At the G0W0 from HSE06 level, Zn2SeS (R3m) shows a lowest direct HSE06+G0W0 bandgap of 3.29 eV and an Eg^dir − Eg (HSE06+G0W0) of 0.00 eV.

According to G0W0 from HSE06, Hg3Se2F2 (I2_13) has a lowest direct HSE06+G0W0 bandgap of 3.52 eV and an Eg^dir − Eg (HSE06+G0W0) of 0.06 eV.